Computed values

Ca2RhCuGa in Imm2 | DFT (r2SCAN) | elastic constant (C11): 126 GPa | elastic constant (C12): 41.8 GPa | elastic constant (C13): 59.8 GPa | elastic constant (C22): 88.9 GPa | elastic constant (C23): 35.4 GPa | elastic constant (C33): 122 GPa
rhombohedral CaSeF₆ in R3̄, No. 148 | DFT (r2SCAN) | elastic constant (C15): -7.3 GPa
tetragonal Zn₂TiO₄ | DFT (r2SCAN) | elastic constant (C11): 282 GPa | elastic constant (C12): 111 GPa | elastic constant (C13): 150 GPa | elastic constant (C33): 229 GPa | elastic constant (C44): 89.2 GPa | elastic constant (C66): 42.8 GPa
orthorhombic Ba₂BiInSe₅ (barium bismuth indium selenide) in Cmc2₁, No. 36 | r2SCAN+rVV10 | elastic constant (C11): 82.8 GPa | elastic constant (C12): 25.1 GPa | elastic constant (C13): 35.0 GPa | elastic constant (C22): 56.6 GPa | elastic constant (C23): 29.0 GPa | elastic constant (C33): 55.5 GPa
T2-MgAl₂C₂ | DFT (r2SCAN) | elastic constant (C11): 357 GPa | elastic constant (C12): 86.9 GPa | elastic constant (C13): 47.8 GPa | elastic constant (C33): 245 GPa | elastic constant (C44): 92.3 GPa | elastic constant (C14): -57.9 GPa
cubic YNi₄Cd intermetallic in F4̄3m, No. 216 | DFT (r2SCAN) | elastic constant (C11): 220 GPa | elastic constant (C12): 107 GPa | elastic constant (C44): 75.4 GPa
monoclinic Sr₂Cu(SeO₃)₂Cl₂ in P2₁/c, No. 14 | DFT (r2SCAN) | elastic constant (C44): 28.8 GPa | elastic constant (C55): 25.5 GPa | elastic constant (C66): 33.7 GPa | elastic constant (C15): -7.6 GPa | elastic constant (C25): 5.6 GPa | elastic constant (C35): 3.0 GPa
La2CoRuO6 in P21/c | r2SCAN+U | elastic constant (C11): 247 GPa | elastic constant (C12): 149 GPa | elastic constant (C13): 126 GPa | elastic constant (C22): 198 GPa | elastic constant (C23): 123 GPa | elastic constant (C33): 269 GPa